First-principles data

Within r2SCAN shifted to the HSE06 gap, B$_3$K$_2$O$_8$Sb (P2$_1$/c) is found to have a principal index of refraction at λ = 589 nm with vibration direction 3° from c of 1.62, an index of refraction for b-polarized light (589 nm) of 1.64 and a 589 nm index of refraction with vibration direction approximately normal to (100) of 1.67. Within r2SCAN+rVV10, Hf$_2$SSe$_3$ (P$\bar{3}$m1) is found to have a modulus of rigidity of 25.0 GPa, a Young's modulus of elasticity of 60.8 GPa, a Poisson ratio of 0.21, a density ρ of 7.05 g cm⁻³, a bulk modulus −V(∂P/∂V) of 28.2 GPa and a Ranganathan–Ostoja-Starzewski anisotropy index of 4.4. Ba$_2$O$_6$PdTh (Fm$\bar{3}$m) was studied in r2SCAN, where its volume per atom equals 15.4 A^3/atom. La4AuN2 (Cmcm) was studied in r2SCAN, where its cohesive energy per atom equals 5.18 eV per atom, its density ρ equals 7.77 g cm⁻³ and its SOC-corrected formation energy equals -1.090 eV per atom. Cr$_4$MoPt (F$\bar{4}$3m) was studied in r2SCAN, where its density of electronic states at ε$_F$ equals 1.00 per eV per atom. TaMoMn4 (F-43m) was studied in r2SCAN, where its real dielectric function ε$_1$(633 nm) equals 3.6 and its imaginary permittivity ε″ at 633 nm equals 30. Within r2SCAN with HSE06 band edges, aluminum at the silicon position (Al$_\text{Si}$) in orthorhombic copper zinc silicon selenide (in the growth environment that most promotes this defect) is found to have a defect formation energy ΔH$_D$,q (q = 0, E$_F$ = E$_V$) of 0.80 eV and a defect formation energy ΔH$_D$,q (q = -1, E$_F$ = E$_V$) of 0.87 eV. Ni$_4$PdPt (Pmmm) was studied in HSE06, where its theoretical band gap equals 0.00 eV. Nb4AlGeC2 (P-6m2) was studied in SCAN (remark: doubtful: it includes the strain energy of another functional's geometry), where its ΔE$_f$ equals -0.61 eV per atom. AsBePSi (I2$_1$2$_1$2$_1$) was studied in r2SCAN, where its elastic constant C$_{11}$ equals 162 GPa, its elastic constant C$_{12}$ equals 55.7 GPa, its elastic constant C$_{13}$ equals 57.5 GPa, its elastic constant C$_{22}$ equals 159 GPa, its elastic constant C$_{23}$ equals 56.7 GPa and its elastic constant C$_{33}$ equals 163 GPa. Fe$_5$Si (P4/mmm) was studied in r2SCAN, where its Si magnetic moment equals -0.12 Bohr magnetons. GaO$_6$RhZn$_3$ (R3m) was studied in r2SCAN (remark: signs depend on the cell's orientation), where its piezoelectric matrix element e$_{15}$ (stress-charge form) equals -0.12 C/m2, its piezoelectric matrix element e$_{22}$ (stress-charge form) equals 0.08 C/m2, its piezoelectric matrix element e$_{31}$ (stress-charge form) equals -0.11 C/m2 and its piezoelectric matrix element e$_{33}$ (stress-charge form) equals 0.29 C/m2. Within r2SCAN+U shifted to the HSE06 gap, BaFe$_4$O$_7$ (P6$_3$/m) is found to have a lowest photon energy with direct absorption coefficient α$_{dir}$ ≥ 1 μm⁻¹ of 3.80 eV, a theoretical absorption onset energy minus bandgap of 0.51 eV, a lowest photon energy with direct absorption coefficient α$_{dir}$ ≥ 10 μm⁻¹ of 3.90 eV, a direct absorption coefficient at 589 nm of 0.00 per μm and a theoretical maximum power conversion efficiency of a 0.5 μm thick solar cell from direct absorption of 0.3 %. Within PBEsol, Cs$_6$OSe$_2$ (P$\bar{3}$m1) is found to have a static dielectric constant ε$_0$ of 16.6. Within r2SCAN+rVV10, tetragonal Zr$_3$GeO$_8$(001) on SiO$_2$(001) [P4$_1$2$_1$2] is found to have a minimum interfacial distance of 1.65 Å and an interface dipole (ID) of -1.03 eV. CuLiNd$_3$O$_{28}$S$_4$SnTe$_4$ (P1) was studied in r2SCAN+U (remark: 4f moments left out; the magnetic order is undecided), where its net spin moment equals 0.02 μB/atom. Within r2SCAN, monazite-type CaSeO4 (P21/c) (at 300 K) is found to have a frequency at 50% cumulative lattice thermal conductivity for 100 nm grains of 66 1/cm and a frequency at 90% cumulative lattice thermal conductivity for 100 nm grains of 233 1/cm. Li$_7$Mg (Fm$\bar{3}$m) was studied in r2SCAN, where its absorption cross section per unit volume of a small sphere in water from 400 to 700 nm equals 62 μm²/μm³ and its absorption cross section per unit volume of a small sphere in water from 700 to 1350 nm equals 1.2 μm²/μm³. Within r2SCAN, Cu$_4$LaSi$_2$ (Cmmm) is found to have a colour parameter L* of 76, a color coordinate a* of 1, a CIELAB b* of 0.00 and a chroma C* of 1. Hole carriers in C$_9$H$_7$NaO$_7$ (P$\bar{1}$) was studied in HSE06+SOC, where its Seebeck coefficient at 900 K and a carrier concentration of 1e+18 cm⁻³ equals 728 μV/K, its Seebeck coefficient at 900 K and a carrier concentration of 1e+19 cm⁻³ equals 530 μV/K, its Seebeck coefficient at 900 K and a carrier concentration of 1e+20 cm⁻³ equals 331 μV/K and its Seebeck coefficient at 900 K and a carrier concentration of 1e+21 cm⁻³ equals 128 μV/K. Within r2SCAN, the (21-1) surface of CaNb2O6 (P21/c) is found to have a surface energy σ of 0.96 J/m2. SrCaMnTiO6 (P21) was studied in r2SCAN+U, where its effective mass of electrons equals 0.56 m_e. CoO$_6$SeSr (C2) was studied in r2SCAN+SOC, where its magnetocrystalline anisotropy energy per unit volume equals 0.17 MJ/m³, its magnetic anisotropy energy (MAE) equals 0.12 meV per magnetic atom and its μ₀M_spin equals 0.11 T. Mo$_4$W (C2/m) was studied in PBEsol, where its DOS within ~0.2 eV of E$_F$ equals 0.610 states/eV per atom.